DFT results

Formula  Space group  Method  Result
AlAsCdS  R3m  r²SCAN  D_calc 4.29 g/cc; decomposition energy (negative if stable) -27 meV per atom; energy of cohesion 3.37 eV atom⁻¹
GeMgO4Zn2  I-42m  PBEsol  D_calc 4.755 g/cc; average nearest-neighbor distance 2.001 Å; cell parameter a 4.704 Å; lattice constant c 9.205 Å; mean distance d_avg of the 4 nearest atoms from the Ge site 2.134 Å